Calculated properties

TiTa8 (No. 139); r2SCAN; total magnetic moment: 0.00 μB per formula unit
LuThRh8B8 (P-4m2); r2SCAN; total magnetic moment: 0.00 μB per formula unit
Rh3InSn (R-3m); r2SCAN; total magnetic moment: 0.00 μB per formula unit
Au7Al16As (No. 225); r2SCAN; total magnetic moment: 0.00 μB per formula unit
Sr7Tl3N2 (No. 65); r2SCAN; total magnetic moment: 0.00 μB per formula unit
CoCu (No. 65); TPSS (remark: another spin order may be lower); total magnetic moment: 1.63 μB per formula unit
Sr2CaRuO6 (No. 14); r2SCAN; total magnetic moment: 2.0 μB per formula unit
C5H3O5N3 (No. 33); r2SCAN+rVV10; total magnetic moment: 0.00 μB per formula unit
ZnMnO3 (No. 148); r2SCAN (remark: the magnetic order is undecided); total magnetic moment: 3.0 μB per formula unit
YTiTa2O8 (P2); LDA (remark: another spin order may be lower); total magnetic moment: 0.98 μB per formula unit
AlCuF6 (No. 148); PBEsol; total magnetic moment: 2.0 μB per formula unit
Sc2NiGaO6 (No. 146); v2-sregTM (remark: another spin order may be lower); total magnetic moment: 1.00 μB per formula unit
Ti3V2Ge3 (No. 193); PBEsol; total magnetic moment: 0.00 μB per formula unit
LiPbIrF6 (No. 146); r2SCAN; total magnetic moment: 0.00 μB per formula unit
LiMnAs (P4/nmm); r2SCAN; total magnetic moment: 0.00 μB per formula unit
Li2PbUSe4 (No. 10); r2SCAN; total magnetic moment: 0.00 μB per formula unit
NiNbO4 (No. 13); optB88-vdW; total magnetic moment: 1.00 μB per formula unit
RbZn(NO2)3 (No. 146); r2SCAN; total magnetic moment: 0.00 μB per formula unit
Mo3N2 (No. 166); rev-vdW-DF2; total magnetic moment: 0.00 μB per formula unit
Zn2GaSbSe2 (No. 44); r2SCAN; total magnetic moment: 0.00 μB per formula unit
NaEuPt2P2 (P63/mmc); r2SCAN; total magnetic moment: 6.67 μB per formula unit
NiCu2 (No. 8); r2SCAN; total magnetic moment: 0.21 μB per formula unit
CaMn2O3 (No. 65); HSE06 (remark: another spin order may be lower); total magnetic moment: 9.11 μB per formula unit
Al3SbP2 (P-4m2); r2SCAN+rVV10; total magnetic moment: 0.00 μB per formula unit
Ag3CuRu2 (No. 38); PBEsol (remark: another spin order may be lower); total magnetic moment: 0.68 μB per formula unit
Hf5MnCo6 (No. 71); r2SCAN; total magnetic moment: 9.10 μB per formula unit
Sr2VO(PO4)2 (Cc); r2SCAN+U (remark: the magnetic order is undecided); total magnetic moment: 1.00 μB per formula unit
FeCo10B3 (No. 225); r2SCAN; total magnetic moment: 17.42 μB per formula unit
Li3NdMg2Pt3 (Amm2); r2SCAN (remark: 4f moments left out); total magnetic moment: 0.00 μB per formula unit
FePt2Ni6 (C2/m); r2SCAN; total magnetic moment: 8.09 μB per formula unit
Hg5CrNi2O8 (No. 123); HSEsol (remark: another spin order may be lower); total magnetic moment: 6.53 μB per formula unit
Cu4ZnAl (No. 156); r2SCAN; total magnetic moment: 0.00 μB per formula unit